[r2SCAN meta-GGA] orthorhombic Sr2Pt2Ge [Fdd2]: small-sphere absorption in water over the 400–700 nm range = 24 μm²/μm³, small-sphere absorption in water over the 700–1350 nm range = 5.4 μm²/μm³
[r2SCAN+U] rhombohedral Ba3FeRhO6 [R-3c]: compression modulus = 117 GPa
[r2SCAN meta-GGA] Ti8ON7 [Fm-3m]: density of states at the Fermi energy = 0.39 per eV per atom
[r2SCAN meta-GGA] tetragonal CaScPt [P4/nmm]: cell volume per atom = 24.6 A^3/atom
[r2SCAN meta-GGA] (11-20) rhombohedral CdAl4As4Se surface [R3m], terminated by CdAl4As4Se over CdAl4As4Se, from the bulk band edges: surface electron affinity χ = 3.65 eV
[r2SCAN+rVV10] monoclinic MgGeF6·6H2O [P21/c]: avg. Bader charge (Mg) = 1.78 e, avg. Bader charge (Ge) = 2.80 e, avg. Bader charge (O) = -1.29 e, avg. Bader charge (H) = 0.64 e, avg. Bader charge (F) = -0.76 e
[r2SCAN+rVV10 with HSE06 band edges] tetragonal ZnSnAs2 (100)/cubic AlP (100) stack: valence-band offset (ZnSnAs2 minus AlP) = 1.32 eV, conduction-band offset (ZnSnAs2 minus AlP) = -0.305 eV
[r2SCAN meta-GGA] cubic Sc3As4 [I-43d]: E_f = -1.04 eV/atom
[PET-OMAD-S (machine-learned potential)] orthorhombic ordered ZnP0.5As1.5 [Cmc21]: cell volume per atom = 21.4 A^3/atom
[r2SCAN meta-GGA] tetragonal CaMg3Ag4 [P4/mmm]: small-sphere absorption in water over the 400–700 nm range = 16 μm²/μm³, small-sphere absorption in water over the 700–1350 nm range = 1.9 μm²/μm³
[r2SCAN+rVV10 shifted to the HSE06 gap] triclinic MgIn2Se4 [P-1]: zero-frequency electronic refractive index = 2.52, optical dielectric constant = 6.36, index of refraction at 589 nm = 2.83, birefringence Δn at long wavelengths = 0.087, optical birefringence at 589 nm = 0.177, energy at which direct absorption first reaches 1 per micrometre = 2.06 eV
[r2SCAN+U] tetragonal Ba2FeInO6 [P4/mmm]: saturation magnetization = 0.32 T, DOS spin polarization at EF = -40 %
[DFT (PBEsol)] scheelite-type BaWO4 [I41/a], +2.4% shear strain between [110] and [001]: strain energy per atom = 0.797 meV atom⁻¹, shear stress = 0.644 GPa
[r2SCAN meta-GGA] cubic NbRhGe [F-43m], at 300 K: cubic force at classical thermal amplitudes (% of harmonic) = 12, percentage contribution of four-phonon processes to the scattering of heat-carrying phonons = 5, wave-like tunneling share of κL in percent = 0.00
[r2SCAN meta-GGA] Ca2Pt6Ge [C2/m]: CIE L* = 81, CIE 1976 a* coordinate = 3, CIELAB b* = 6, chroma in the CIE L*a*b* colour space = 7
[r2SCAN meta-GGA] Y4CoPt3 [Pmm2]: cell volume per atom = 22.1 A^3/atom